Simulation summary

crystal & space group & theory & result \\
\hline
CdHgTe2 & P-4m2, tetragonal & DFT-r2SCAN & unit cell volume 141.8 Å³; number of atoms in the cell 4 \\
cubic BZO & - & TM & unit cell volume 74.43 Å³; number of formula units Z 1; volume per atom 14.89 Å³ \\
Co2GaIr2Mn2Si & P-4m2, tetragonal & MACE-MPA-0 (machine-learned potential) & unit cell volume 102.7 Å³; number of atoms in the cell 8 \\
Ni3Sc3Y2 & Pccn, orthorhombic & DFT-r2SCAN & unit cell volume 641.6 Å³; number of formula units Z 4; volume per atom 20.05 Å³ \\
orthorhombic praseodymium cobalt oxide & - & DFT-r2SCAN & unit cell volume (20 atoms) 217.8 Å³ \\
KNi2Se2 & I4/mmm, tetragonal & DFT-PBEsol & unit cell volume (10 atoms) 192.4 Å³; volume per atom 19.24 Å³ \\
SeTaTi & P4/nmm, tetragonal & DFT-PBEsol & unit cell volume (Z = 2) 107.4 Å³ \\
CsScSeTe & R3m, rhombohedral & PET-MAD-S 1.6 (machine-learned potential) & unit cell volume (hexagonal axes, 12 atoms) 390.9 Å³ \\